Formula	Theory	Remark	Work per unit area to rigidly separate the interface [J/m²]	Interlayer distance [Å]	WF of the contact [eV]	Vacuum-level shift ΔE_vac upon sheet adsorption [eV]
single-layer TiS₃ on a Ti (101̄1) electrode	r2SCAN+rVV10	the sheet didn't stay whole	7.500	1.29	4.195	0.673
monolayer GeSe on VN(100)	r2SCAN+rVV10	-	0.912	2.72	3.80	-0.0719
monolayer GeSe on IrTe2	r2SCAN+rVV10	-	0.397	3.254	5.069	-0.203
single-layer WSi₂N₄ on a graphite electrode	r2SCAN+rVV10	-	0.365	3.29	4.31	0.145
monolayer WSSe (Se side down) on RuAl(110)	r2SCAN+rVV10	-	1.07	2.58	4.84	0.116
single-layer MoS₂ on a Cr (100) electrode	r2SCAN+rVV10	the sheet didn't stay whole	3.222	1.586	4.170	0.835
single-layer WSSe (Se side down) on a TiTe₂ electrode	r2SCAN+rVV10	-	0.276	3.65	5.03	0.595
single-layer PdS₂ on a TaC (100) electrode	r2SCAN+rVV10	-	1.139	2.641	3.654	0.819
single-layer MoSe₂ on a 1T-TaS₂ electrode	r2SCAN+rVV10	-	0.357	3.17	5.20	-0.148
single-layer MoS₂ on a Tl (101̄0) electrode	r2SCAN+rVV10	-	0.457	2.91	3.66	0.832
single-layer WSe₂ on a Hf (0001) electrode	r2SCAN+rVV10	-	1.321	2.516	4.577	-0.369
single-layer Sb₂Te₃ on an As (011̄2) electrode	r2SCAN+rVV10	-	0.350	3.279	4.409	0.006
single-layer PdSe₂ on an Ag (111) electrode	r2SCAN+rVV10	-	0.927	2.402	4.553	0.127
monolayer InSe on Au(111)	r2SCAN+rVV10	-	0.536	2.80	5.20	-0.658
single-layer antimonene on an Au (100) electrode	r2SCAN+rVV10	-	1.072	2.441	5.147	-0.835
single-layer InSe on a TiN (110) electrode	r2SCAN+rVV10	the sheet didn't stay whole	2.216	2.424	3.066	1.719
single-layer SnS₂ on an In (101) electrode	r2SCAN+rVV10	-	0.580	2.737	3.940	1.149
single-layer WSi₂N₄ on a Pt (100) electrode	r2SCAN+rVV10	-	0.576	2.98	5.79	-1.06
single-layer α-In₂Se₃ (octahedral In down) on an Ag (100) electrode	r2SCAN+rVV10	-	0.920	2.40	4.30	-0.425
single-layer Bi₂Te₃ on a Mo (100) electrode	r2SCAN+rVV10	the sheet didn't stay whole	3.88	1.80	3.91	0.598
single-layer WS₂ on an Os (101̄0) electrode	r2SCAN+rVV10	-	1.641	2.278	5.198	-0.525
monolayer SnSe2 on Rh(111)	r2SCAN+rVV10	the sheet didn't stay whole	5.020	1.872	5.263	-0.160
single-layer MoTe₂ on a Re (0001) electrode	r2SCAN+rVV10	-	1.33	2.65	5.18	-0.953
single-layer Sb₂Te₃ on a Ta₂Se electrode	r2SCAN+rVV10	-	0.332	3.35	3.75	0.444